DFT results

With DFT (LDA), we obtain for CuH₂N (#113) (remark: doubtful: it relaxed to a cell whose proportions differ from the given one's by over 8%) a cell volume (8 atoms) of 52.78 Å³.
With DFT-r2SCAN, we obtain for Ti₃MnPd₄ (#123) a cell volume (Z = 1) of 122.2 Å³.
Calculations on Ba₂CaAl (#99) with DFT-PBEsol yield a cell volume (4 atoms) of 161.3 Å³ and a volume per atom of 40.34 Å³.
Calculations on Sr₂NiH₅ (#107) with MACE-MPA-0 (machine-learned potential) yield a cell volume (16 atoms) of 212.2 Å³ and a volume per atom of 13.26 Å³.
With PET-OMAD-S+D3(BJ) (machine-learned potential), we obtain for BSe (R-3m) a cell volume (hexagonal axes, 12 atoms) of 181.6 Å³.
With DFT-r2SCAN, we obtain for RbFeH4 (C2/m) a cell volume of 300.5 Å³ and a number of atoms in the cell of 24.
Calculations on LiVMoO₆ (#146) with r2SCAN+rVV10 yield a cell volume (hexagonal axes) of 290.5 Å³, a number of atoms in the cell of 27 and a volume per atom of 10.76 Å³.
Calculations on Ba2MnS3 (Pnma) with r2SCAN+rVV10 yield a cell volume (Z = 4) of 644.4 Å³.